{"compound": "δ-Y₂Si₂O₇", "space_group": "No. 62", "system": "n-type conduction", "method": "r2SCAN with spin–orbit coupling", "highest power factor over relaxation time (300 K) [×10¹⁰ W/(m K² s)]": 2.8, "highest power factor over relaxation time (600 K) [×10¹⁰ W/(m K² s)]": 7.6, "highest power factor over relaxation time (900 K) [×10¹⁰ W/(m K² s)]": 11}
{"compound": "MgSeO3·2H2O", "space_group": "P21/c", "system": "holes", "method": "r2SCAN with spin–orbit coupling", "remark": "The holes are so heavy that they may hop rather than move in bands, which the calculation assumes", "highest power factor over relaxation time (300 K) [×10¹⁰ W/(m K² s)]": 5.7}
{"compound": "double perovskite Cs₂NaBiF₆", "system": "n-type conduction", "method": "HSE06 with spin–orbit coupling", "highest power factor over relaxation time (300 K) [×10¹⁰ W/(m K² s)]": 5.3, "highest power factor over relaxation time (600 K) [×10¹⁰ W/(m K² s)]": 12, "highest power factor over relaxation time (900 K) [×10¹⁰ W/(m K² s)]": 14}
{"compound": "SrGa₂Se₂S₂", "space_group": "No. 66", "system": "holes", "method": "r2SCAN with spin–orbit coupling", "highest power factor over relaxation time (300 K) [×10¹⁰ W/(m K² s)]": 10, "highest power factor over relaxation time (600 K) [×10¹⁰ W/(m K² s)]": 22, "highest power factor over relaxation time (900 K) [×10¹⁰ W/(m K² s)]": 33}
{"compound": "ZnIn₂SnP₄", "space_group": "No. 121", "system": "n-type conduction", "method": "HSE06 with spin–orbit coupling", "highest power factor over relaxation time (300 K) [×10¹⁰ W/(m K² s)]": 3.7, "highest power factor over relaxation time (600 K) [×10¹⁰ W/(m K² s)]": 15, "highest power factor over relaxation time (900 K) [×10¹⁰ W/(m K² s)]": 35}
{"compound": "LiBeP", "space_group": "No. 129", "system": "n-type conduction", "method": "HSE06 with spin–orbit coupling", "highest power factor over relaxation time (with a coefficient of at least 100 microvolt per K, 300 K) [×10¹⁰ W/(m K² s)]": 3.5}
{"compound": "3R-MoSeS", "system": "n-type conduction", "method": "HSE06 with spin–orbit coupling", "highest power factor over relaxation time (300 K) [×10¹⁰ W/(m K² s)]": 33, "highest power factor over relaxation time (600 K) [×10¹⁰ W/(m K² s)]": 75, "highest power factor over relaxation time (900 K) [×10¹⁰ W/(m K² s)]": 110}
{"compound": "ordered Sn₀.₈₇₅Ge₀.₁₂₅O₂", "space_group": "No. 71", "system": "holes", "method": "HSE06 with spin–orbit coupling", "highest power factor over relaxation time (300 K) [×10¹⁰ W/(m K² s)]": 4.7, "highest power factor over relaxation time (600 K) [×10¹⁰ W/(m K² s)]": 11, "highest power factor over relaxation time (900 K) [×10¹⁰ W/(m K² s)]": 14}
{"compound": "BaSr₂GaO₄F", "space_group": "No. 140", "system": "holes", "method": "r2SCAN with spin–orbit coupling", "highest power factor over relaxation time (300 K) [×10¹⁰ W/(m K² s)]": 15, "highest power factor over relaxation time (600 K) [×10¹⁰ W/(m K² s)]": 20, "highest power factor over relaxation time (900 K) [×10¹⁰ W/(m K² s)]": 21}
{"compound": "Sr₆SeS₅", "space_group": "No. 12", "system": "holes", "method": "r2SCAN with spin–orbit coupling", "highest power factor over relaxation time (300 K) [×10¹⁰ W/(m K² s)]": 8.8, "highest power factor over relaxation time (600 K) [×10¹⁰ W/(m K² s)]": 27, "highest power factor over relaxation time (900 K) [×10¹⁰ W/(m K² s)]": 41}
{"compound": "ordered Hg₀.₂₅Cd₀.₇₅Se", "space_group": "No. 215", "system": "holes", "method": "HSE06 with spin–orbit coupling", "highest power factor over relaxation time (300 K) [×10¹⁰ W/(m K² s)]": 6.2, "highest power factor over relaxation time (600 K) [×10¹⁰ W/(m K² s)]": 23, "highest power factor over relaxation time (900 K) [×10¹⁰ W/(m K² s)]": 50}
{"compound": "Cu₂ZnSiTe₂S₂", "space_group": "No. 5", "system": "n-type conduction", "method": "HSE06 with spin–orbit coupling", "highest power factor over relaxation time (300 K) [×10¹⁰ W/(m K² s)]": 5.8, "highest power factor over relaxation time (600 K) [×10¹⁰ W/(m K² s)]": 22, "highest power factor over relaxation time (900 K) [×10¹⁰ W/(m K² s)]": 43}
{"compound": "hexagonal antiperovskite Ba₃SbN", "space_group": "No. 194", "system": "n-type conduction", "method": "HSE06 with spin–orbit coupling", "highest power factor over relaxation time (with a coefficient of at least 100 microvolt per K, 300 K) [×10¹⁰ W/(m K² s)]": 5.8, "highest power factor over relaxation time (with a coefficient of at least 100 microvolt per K, 600 K) [×10¹⁰ W/(m K² s)]": 19}
{"compound": "LaYO3", "space_group": "P21/m", "system": "electrons", "method": "HSE06 with spin–orbit coupling", "highest power factor over relaxation time (300 K) [×10¹⁰ W/(m K² s)]": 3.3, "highest power factor over relaxation time (600 K) [×10¹⁰ W/(m K² s)]": 8.8, "highest power factor over relaxation time (900 K) [×10¹⁰ W/(m K² s)]": 15}
{"compound": "Y₃BiO₇", "space_group": "No. 2", "system": "holes", "method": "r2SCAN with spin–orbit coupling", "highest power factor over relaxation time (300 K) [×10¹⁰ W/(m K² s)]": 9.0, "highest power factor over relaxation time (600 K) [×10¹⁰ W/(m K² s)]": 12, "highest power factor over relaxation time (900 K) [×10¹⁰ W/(m K² s)]": 12}
{"compound": "Cu₂SiSe₃", "space_group": "No. 9", "system": "n-type conduction", "method": "HSE06 with spin–orbit coupling", "highest power factor over relaxation time (with a coefficient of at least 100 microvolt per K, 300 K) [×10¹⁰ W/(m K² s)]": 1.6, "highest power factor over relaxation time (with a coefficient of at least 100 microvolt per K, 600 K) [×10¹⁰ W/(m K² s)]": 12}
{"compound": "Sr2Ge3O8", "space_group": "C2/m", "system": "holes", "method": "r2SCAN with spin–orbit coupling", "highest power factor over relaxation time (300 K) [×10¹⁰ W/(m K² s)]": 18, "highest power factor over relaxation time (600 K) [×10¹⁰ W/(m K² s)]": 22, "highest power factor over relaxation time (900 K) [×10¹⁰ W/(m K² s)]": 23}
{"compound": "Heusler Fe₂VAl", "system": "holes", "method": "r2SCAN with spin–orbit coupling", "remark": "The undoped crystal's own electrons and holes change the coefficient by 10 μV/K or more up to 10¹⁹ per cm³ at 300 K, up to 10²⁰ at 600 K and up to 10²⁰ at 900 K, and the second set's often at heavier doping and lower temperature too. Those values, of which some even have their sign reversed, hang on the gap, and on giving electrons and holes the same relaxation time", "highest power factor over relaxation time (300 K) [×10¹⁰ W/(m K² s)]": 10, "highest power factor over relaxation time (600 K) [×10¹⁰ W/(m K² s)]": 37, "highest power factor over relaxation time (900 K) [×10¹⁰ W/(m K² s)]": 68}
{"compound": "CuScSeS", "space_group": "No. 12", "system": "holes", "method": "r2SCAN with spin–orbit coupling", "remark": "The undoped crystal's own electrons and holes change the coefficient by 10 μV/K or more up to 10¹⁸ per cm³ at 900 K, and the second set's often at heavier doping and lower temperature too. Those values hang on the gap, and on giving electrons and holes the same relaxation time. r2SCAN usually makes a gap too narrow. HSE06 gives these bands a gap of 1.63 eV", "highest power factor over relaxation time (300 K) [×10¹⁰ W/(m K² s)]": 11, "highest power factor over relaxation time (600 K) [×10¹⁰ W/(m K² s)]": 33, "highest power factor over relaxation time (900 K) [×10¹⁰ W/(m K² s)]": 56}
{"compound": "double perovskite La₂MgTiO₆", "system": "n-type conduction", "method": "HSE06 with spin–orbit coupling", "highest power factor over relaxation time (300 K) [×10¹⁰ W/(m K² s)]": 13, "highest power factor over relaxation time (600 K) [×10¹⁰ W/(m K² s)]": 21, "highest power factor over relaxation time (900 K) [×10¹⁰ W/(m K² s)]": 22}
{"compound": "BaCa(BO₃)F", "space_group": "No. 8", "system": "n-type conduction", "method": "r2SCAN with spin–orbit coupling", "highest power factor over relaxation time (300 K) [×10¹⁰ W/(m K² s)]": 3.1, "highest power factor over relaxation time (600 K) [×10¹⁰ W/(m K² s)]": 8.3, "highest power factor over relaxation time (900 K) [×10¹⁰ W/(m K² s)]": 14}
{"compound": "Ba₂Ca₂BiAsO", "space_group": "No. 107", "system": "holes", "method": "HSE06 with spin–orbit coupling", "highest power factor over relaxation time (300 K) [×10¹⁰ W/(m K² s)]": 4.6, "highest power factor over relaxation time (600 K) [×10¹⁰ W/(m K² s)]": 9.7, "highest power factor over relaxation time (900 K) [×10¹⁰ W/(m K² s)]": 14}
{"compound": "In3AsTe3", "space_group": "Cm", "system": "electrons", "method": "r2SCAN with spin–orbit coupling", "remark": "The undoped crystal's own electrons and holes change the coefficient by 10 μV/K or more up to 10¹⁸ per cm³ at 300 K, up to 10¹⁹ at 600 K and up to 10¹⁹ at 900 K, and the second set's often at heavier doping and lower temperature too. Those values hang on the gap, and on giving electrons and holes the same relaxation time. r2SCAN usually makes a gap too narrow. HSE06 gives these bands a gap of 0.37 eV", "highest power factor over relaxation time (300 K) [×10¹⁰ W/(m K² s)]": 0.91, "highest power factor over relaxation time (600 K) [×10¹⁰ W/(m K² s)]": 5.4, "highest power factor over relaxation time (900 K) [×10¹⁰ W/(m K² s)]": 16}
{"compound": "SrSn2As2", "space_group": "R-3m", "system": "holes", "method": "HSE06 with spin–orbit coupling", "highest power factor over relaxation time (300 K) [×10¹⁰ W/(m K² s)]": 4.6, "highest power factor over relaxation time (600 K) [×10¹⁰ W/(m K² s)]": 15, "highest power factor over relaxation time (900 K) [×10¹⁰ W/(m K² s)]": 24}
{"compound": "Sr₂MgBiP", "space_group": "No. 36", "system": "holes", "method": "HSE06 with spin–orbit coupling", "highest power factor over relaxation time (with a coefficient of at least 100 microvolt per K, 300 K) [×10¹⁰ W/(m K² s)]": 2.2, "highest power factor over relaxation time (with a coefficient of at least 100 microvolt per K, 600 K) [×10¹⁰ W/(m K² s)]": 9.2}
{"compound": "AlPSe4", "space_group": "P-42c", "system": "electrons", "method": "r2SCAN with spin–orbit coupling", "highest power factor over relaxation time (300 K) [×10¹⁰ W/(m K² s)]": 3.7, "highest power factor over relaxation time (600 K) [×10¹⁰ W/(m K² s)]": 8.9, "highest power factor over relaxation time (900 K) [×10¹⁰ W/(m K² s)]": 12}
{"compound": "MoTeO₆", "space_group": "No. 148", "system": "n-type conduction", "method": "r2SCAN with spin–orbit coupling", "highest power factor over relaxation time (300 K) [×10¹⁰ W/(m K² s)]": 11, "highest power factor over relaxation time (600 K) [×10¹⁰ W/(m K² s)]": 29, "highest power factor over relaxation time (900 K) [×10¹⁰ W/(m K² s)]": 49}
{"compound": "C12H6Li2O4", "space_group": "P21/c", "system": "holes", "method": "r2SCAN with spin–orbit coupling", "highest power factor over relaxation time (300 K) [×10¹⁰ W/(m K² s)]": 12, "highest power factor over relaxation time (600 K) [×10¹⁰ W/(m K² s)]": 15, "highest power factor over relaxation time (900 K) [×10¹⁰ W/(m K² s)]": 15}
{"compound": "CaZn(AsO₄)(OH)", "space_group": "No. 19", "system": "n-type conduction", "method": "HSE06 with spin–orbit coupling", "highest power factor over relaxation time (300 K) [×10¹⁰ W/(m K² s)]": 2.7, "highest power factor over relaxation time (600 K) [×10¹⁰ W/(m K² s)]": 7.4, "highest power factor over relaxation time (900 K) [×10¹⁰ W/(m K² s)]": 13}
{"compound": "ordered Mg₀.₂₅Hg₀.₇₅Se", "space_group": "No. 215", "system": "holes", "method": "r2SCAN with spin–orbit coupling", "remark": "The undoped crystal's own electrons and holes change the coefficient by 10 μV/K or more up to 10¹⁸ per cm³ at 300 K, up to 10¹⁹ at 600 K and up to 10²⁰ at 900 K, and the second set's often at heavier doping and lower temperature too. Those values, of which some even have their sign reversed, hang on the gap, and on giving electrons and holes the same relaxation time. r2SCAN usually makes a gap too narrow. HSE06 gives these bands a gap of 0.65 eV", "highest power factor over relaxation time (with a coefficient of at least 100 microvolt per K, 300 K) [×10¹⁰ W/(m K² s)]": 7.5}
{"compound": "RbBS₂", "space_group": "No. 167", "system": "holes", "method": "r2SCAN with spin–orbit coupling", "highest power factor over relaxation time (300 K) [×10¹⁰ W/(m K² s)]": 5.2, "highest power factor over relaxation time (600 K) [×10¹⁰ W/(m K² s)]": 7.5, "highest power factor over relaxation time (900 K) [×10¹⁰ W/(m K² s)]": 7.9}
{"compound": "InGeTaO6", "space_group": "P-31c", "system": "electrons", "method": "r2SCAN with spin–orbit coupling", "highest power factor over relaxation time (with a coefficient of at least 100 microvolt per K, 300 K) [×10¹⁰ W/(m K² s)]": 2.7, "highest power factor over relaxation time (with a coefficient of at least 100 microvolt per K, 600 K) [×10¹⁰ W/(m K² s)]": 25}